Calculated properties

Q: What does BEEF-vdW give for CaH$_{2}$CdO$_{2}$Cl$_{2}$ in P3m1?
A: The softest optical mode frequency at q = 0 (negative if unstable) is 32.70 cm⁻¹.

Q: What does phonons alone in r2SCAN, at 300 K give for AlBe$_{9}$Co$_{2}$ in P-4m2 (spin-orbit: if heavy)?
A: The ρ$_{ph}$(300 K) is 17.46 μΩ·cm and the r2SCAN electron mean free path at 300 K, including any spin-orbit correction is 10.1 nm.

Task: estimate the harmonic phonons (r2SCAN, with PBEsol+U's Born charges) result for VThO$_{4}$ in I4$_{1}$/amd.
Answer: min. optical phonon freq. at Γ (DFT-r2SCAN, neg. if imag.) 46 cm⁻¹, highest zone-centre mode frequency from r²SCAN, neglecting LO–TO splitting 822 cm⁻¹, lowest cell-doubling phonon frequency (r2SCAN, negative if imaginary) 42 cm⁻¹, softest unstable phonon frequency calculated with the r2SCAN functional (negative, or 0 if there is none) 0 cm⁻¹, highest r2SCAN phonon frequency 866 cm⁻¹ and average phonon frequency (r2SCAN) 340 cm⁻¹

Task: estimate the r2SCAN+SOC result for PtPdCoV in I-4m2.
Answer: Pt orbital magnetic moment (spin quantization axis along c) 0.031 μB